We ran r²SCAN on cubic ordered Rb1.75Li0.25O in P-43m and found that its unit cell volume (12 atoms) is 288.3 Å³. When orthorhombic Li3TcH6 in Pnnm is calculated with r²SCAN, the unit cell volume is 144.8 Å³, the number of formula units Z is 2 and the volume per atom is 7.240 Å³. When orthorhombic Te in Fmmm is calculated with rev-vdW-DF2, the unit cell volume (8 atoms) is 249.7 Å³. We ran r²SCAN on trigonal LiTa2S4 in P-3m1 and found that its unit cell volume is 123.8 Å³ and its number of formula units Z is 1. When monoclinic Cs2I4O11 in P2_1 is calculated with HSE, the unit cell volume (34 atoms) is 668.4 Å³. When PrAg2In in Fm-3m is calculated with r²SCAN, the unit cell volume is 361.8 Å³ and the number of atoms in the cell is 16. When orthorhombic ordered W0.5Mo0.5O3 in Pmn2_1 is calculated with r²SCAN+rVV10, the unit cell volume (16 atoms) is 196.6 Å³. When tetragonal Cs2NpO4 in I4/mmm is calculated with r²SCAN, the unit cell volume (14 atoms) is 286.2 Å³. We ran r²SCAN on monoclinic InGa2AlO6 in Cm and found that its unit cell volume (20 atoms) is 224.2 Å³. We ran revPBE on orthorhombic FePtNi2 in Pmma and found that its unit cell volume is 102.2 Å³ and its number of atoms in the cell is 8. When tetragonal AgCuMgSiTe4 in I-4 is calculated with r²SCAN+rVV10, the unit cell volume (16 atoms) is 464.0 Å³ and the volume per atom is 29.00 Å³. When Y2Se3 in R-3m is calculated with DFT-LDA, the unit cell volume (hexagonal axes) is 396.9 Å³, the number of atoms in the cell is 15 and the volume per atom is 26.46 Å³. We ran r²SCAN+rVV10 on tetragonal RbPbBr3 in P4/mbm and found that its unit cell volume (Z = 2) is 381.9 Å³ and its volume per atom is 38.19 Å³. When monoclinic Sr4Br3Cl5 in Pm is calculated with r²SCAN, the unit cell volume is 386.7 Å³ and the number of formula units Z is 1. We ran r²SCAN on hexagonal RbNaLu2O4 in P6_3/mmc and found that its unit cell volume is 233.6 Å³, its number of formula units Z is 2 and its volume per atom is 14.60 Å³. When orthorhombic HfZrCoNi in Amm2 is calculated with GGA-PBEsol, the unit cell volume is 125.5 Å³ and the number of atoms in the cell is 8.